Calculated properties

At the r2SCAN level, orthorhombic La₃RhSi₂ (space group Pnma) shows an elastic constant C11 of 103 GPa, an elastic constant C12 of 41.9 GPa, an elastic constant C13 of 44.4 GPa, an elastic constant C22 of 105 GPa, an elastic constant C23 of 55.3 GPa and an elastic constant C33 of 64.5 GPa. According to r²SCAN+U, distorted infinite-layer CaFeO₂ has an electron DOS mass m_de of 0.57 m₀, a conduction-band effective DOS at room temperature of 1.1e+19 cm^-3, an E(next same-spin CB) − E(lowest CB) of 0.72 eV, a hole mass of 3.7 m₀, a density-of-states mass m_d* for holes of 8.4 m₀ and an effective density of states for holes at room temperature of 6.1e+20 cm^-3.